DFT results

3R-MoS2 / GFN1-xTB (tight binding) (remark: doubtful: it relaxed to a cell whose proportions differ from the given one's by over 8%) / conventional cell volume (hexagonal axes, 9 atoms): 160.2 Å³ / volume per atom: 17.79 Å³
niobium molybdenum rhenium sulfide (NbMoReS6) in Cm / r2SCAN+D3(BJ)-ATM / unit cell volume (18 atoms): 330.7 Å³
cesium cobalt sulfide (Cs3CoS3) in Cmcm / DFT-r2SCAN / unit-cell volume: 1076 Å³ / number of atoms in the cell: 28
U2NBiS2 in P-4m2 / rVV10 / unit cell volume: 125.3 Å³ / number of atoms in the cell: 6
Ta-W-Ag compound TaW3Ag2 in Cmmm / PET-OMat-S (machine-learned potential) / cell volume V: 203.1 Å³ / number of formula units Z: 2
Ge7C5 in R3 / PET-OMat-S (machine-learned potential) / conventional cell volume (hexagonal axes, 36 atoms): 506.3 Å³
Sr3Pd2Sb3 in Cmcm / r2SCAN+rVV10 / volume of the conventional unit cell (Z = 4): 855.7 Å³ / volume per atom: 26.74 Å³
lanthanum tantalum technetium oxide (LaTaTcO6) in F-43m / DFT-r2SCAN / cell volume (36 atoms): 484.9 Å³ / volume per atom: 13.47 Å³
LuIrIn in Pnma / DFT-r2SCAN / unit cell volume (Z = 4): 245.2 Å³
U-Rh-Sn compound U2Rh2Sn in P4/mbm / DFT-r2SCAN / conventional cell volume (10 atoms): 210.8 Å³
hafnium molybdenum nitride (HfMo3N4) in I4/mmm / MACE-MPA-0 (machine-learned potential) / volume of the unit cell (Z = 2): 173.6 Å³
silver titanium bromide (Ag2TiBr6) in R-3 / r2SCAN+rVV10 / unit cell volume (hexagonal axes, 27 atoms): 722.0 Å³ / volume per atom: 26.74 Å³
TiMo3Ga2C2 in P3m1 / DFT (LDA) / unit cell volume (Z = 1): 102.1 Å³ / volume per atom: 12.76 Å³
BiPO4 in Cmcm / PBE+D3 / unit-cell volume: 326.4 Å³ / number of atoms in the cell: 24 / volume per atom: 13.60 Å³
strontium lead telluride (SrPb2Te3) in P-3m1 / rev-vdW-DF2 / unit cell volume (Z = 1): 219.1 Å³ / volume per atom: 36.51 Å³
K2SiCl6 in Fm-3m / DFT-r2SCAN / unit-cell volume (Z = 4): 897.2 Å³
potassium uranium selenide (K3USe4) in P2/c / r2SCAN+rVV10 / volume of the unit cell: 504.0 Å³ / number of formula units Z: 2 / volume per atom: 31.50 Å³
MoReTe4 in P-6m2 / rev-vdW-DF2 / volume of the unit cell: 152.9 Å³ / number of formula units Z: 1
Mg2Mo3O8 in P63mc / r2SCAN+U / unit cell volume (26 atoms): 285.2 Å³ / volume per atom: 10.97 Å³
indium aluminum nitride (In2AlN3) in Fmm2 / DFT-PBEsol / volume of the conventional unit cell (24 atoms): 276.6 Å³ / volume per atom: 11.53 Å³
ordered Ge1.5Si1.5N4 in Pm / DFT-r2SCAN / unit-cell volume: 158.8 Å³ / number of atoms in the cell: 14
ZnHg4SSe4 in Imm2 / DFT (LDA) / unit-cell volume: 525.5 Å³ / number of atoms in the cell: 20 / volume per atom: 26.28 Å³
Mn-Ni compound MnNi2 in I4_1/amd / DFT-r2SCAN / cell volume: 276.1 Å³ / number of formula units Z: 8 / volume per atom: 11.50 Å³
Cu-Ag compound Cu2Ag5 in I4/mmm / DFT-r2SCAN / conventional cell volume (Z = 2): 218.7 Å³
CuGe2P3 in Cc / r2SCAN+rVV10 / unit cell volume: 454.6 Å³ / number of atoms in the cell: 24 / volume per atom: 18.94 Å³
Li3CoO2(O2)2 in R-3m / r2SCAN+U / conventional cell volume (hexagonal axes): 251.1 Å³ / number of atoms in the cell: 30 / volume per atom: 8.370 Å³
Sr5Te4S in I4/mmm / r2SCAN+rVV10 / conventional cell volume: 703.8 Å³ / number of formula units Z: 2
mercury chromium neptunium oxide (HgCrNpO6) in C2/c / r2SCAN+U / volume of the conventional unit cell: 496.1 Å³ / number of atoms in the cell: 36
magnesium tin antimonide (MgSnSb2) in Ima2 / MACE-MPA-0 (machine-learned potential) / unit-cell volume: 445.0 Å³ / number of atoms in the cell: 16 / volume per atom: 27.81 Å³
Pt-Cu compound PtCu2 in I4/mmm / EAM (force field) (remark: doubtful: it relaxed to a cell whose proportions differ from the given one's by over 8%) / unit-cell volume: 73.24 Å³ / number of atoms in the cell: 6
InCu2Sb in P-6m2 / PET-OMat-S (machine-learned potential) / unit cell volume (4 atoms): 76.49 Å³
nickel gallium selenide (Ni2GaSe3) in Cc / DFT-r2SCAN / unit cell volume (24 atoms): 499.9 Å³